Computed values

Task: estimate the DFT-r2SCAN result for CaP$_2$Pd$_3$ (C2/m).
Answer: formation energy from the elements -0.85 eV/atom

Q: What does r2SCAN+U give for BiCuF$_5$ (C2/c)?
A: The formation energy from the elements is -2.25 eV/atom.

Q: What does DFT-r2SCAN give for Cu2CdSiSeS3 (Cm)?
A: The formation energy from the elements is -0.59 eV/atom.

Task: estimate the DFT-r2SCAN result for AuSbAs (P213).
Answer: formation energy from the elements -0.02 eV/atom

Task: estimate the r2SCAN+rVV10 result for BeHgO$_2$ (P2$_1$).
Answer: formation energy from the elements -1.59 eV/atom

Task: estimate the DFT-r2SCAN result for Ag$_2$LaPt$_2$ (I4/mmm).
Answer: formation energy from the elements -0.62 eV/atom

Task: estimate the SevenNet-l3i5 (machine-learned potential) result for InOPZn (Pmc2$_1$).
Answer: formation energy from the elements -0.72 eV/atom

Task: estimate the DFT-PBEsol result for CHfN$_3$Ti$_3$ (Pm-3m).
Answer: formation energy from the elements -1.72 eV/atom

Task: estimate the SOGGA result for Ge$_4$S$_5$Sn (Immm).
Answer: formation energy from the elements -0.30 eV/atom

Task: estimate the SevenNet-l3i5 (machine-learned potential) result for Ba$_2$Bi$_2$O$_7$ (Imma).
Answer: formation energy from the elements -1.65 eV/atom

Q: What does WC give for AlB$_2$InN$_4$ (I-42m) (remark: doubtful: it includes the strain energy of another functional's geometry)?
A: The formation energy from the elements is -0.52 eV/atom.

Task: estimate the DFT-r2SCAN result for GdLu3O6 (Pm).
Answer: formation energy from the elements -3.79 eV/atom

Q: What does r2SCAN+rVV10 give for Ag$_2$Br$_6$Cu (P2$_1$/c)?
A: The formation energy from the elements is -0.33 eV/atom.

Task: estimate the DFT-HSE06 result for LiFeGeO4 (R3).
Answer: formation energy from the elements -1.88 eV/atom

Q: What does r2SCAN+rVV10 give for Br$_2$Cl$_4$Ge$_3$ (P-3m1)?
A: The formation energy from the elements is -0.82 eV/atom.

Q: What does r2SCAN+rVV10 give for Ac$_2$K$_3$NpSe$_6$ (C2/m)?
A: The formation energy from the elements is -1.99 eV/atom.

Q: What does DFT-r2SCAN give for Hf$_3$O$_8$Si (P-43m)?
A: The formation energy from the elements is -3.56 eV/atom.

Task: estimate the r2SCAN+rVV10 result for Sn3AsS6 (P21/m).
Answer: formation energy from the elements -0.34 eV/atom

Task: estimate the DFT-r2SCAN result for Th2ScAl3 (P63/mmc).
Answer: formation energy from the elements -0.43 eV/atom

Task: estimate the r2SCAN+rVV10 result for Mg$_2$NiP$_2$ (I-4m2).
Answer: formation energy from the elements -0.31 eV/atom

Q: What does DFT-r2SCAN give for olivine-type CaGaO$_4$Y (Pnma)?
A: The formation energy from the elements is -3.10 eV/atom.

Q: What does DFT-r2SCAN give for Co$_4$MgZr (F-43m) (remark: doubtful)?
A: The formation energy from the elements is -0.17 eV/atom.

Task: estimate the DFT-r2SCAN result for HfZn (Cmcm).
Answer: formation energy from the elements -0.22 eV/atom

Task: estimate the DFT (LDA) result for GaSe (P63/mmc).
Answer: formation energy from the elements -0.33 eV/atom
Measurements on GaSe (phase not stated) find a formation enthalpy of -35 kcal/mol (298 K, combustion calorimetry).

Task: estimate the r2SCAN+U result for C$_2$MnNa$_2$O$_6$ (R-3).
Answer: formation energy from the elements -1.91 eV/atom

Q: What does r2SCAN+rVV10 give for Cu$_2$HfTe$_3$ (C2/m)?
A: The formation energy from the elements is -0.55 eV/atom.

Task: estimate the r2SCAN+rVV10 result for GaI$_4$Y (C2/m).
Answer: formation energy from the elements -1.15 eV/atom

Task: estimate the r2SCAN+rVV10 result for FrS$_4$SiY (P2$_1$2$_1$2$_1$).
Answer: formation energy from the elements -1.67 eV/atom

Task: estimate the DFT-r2SCAN result for Cu$_2$Pd$_3$Pt$_3$ (Pmmm).
Answer: formation energy from the elements -0.10 eV/atom

Task: estimate the r2SCAN+U result for CoCs$_2$NiO$_4$ (P-1).
Answer: formation energy from the elements -1.27 eV/atom

Q: What does r2SCAN+rVV10 give for AsCl$_2$Cs$_5$Se$_4$ (Amm2)?
A: The formation energy from the elements is -1.39 eV/atom.

Q: What does r2SCAN+rVV10 give for Mg3ZrO5 (Pc)?
A: The formation energy from the elements is -3.24 eV/atom.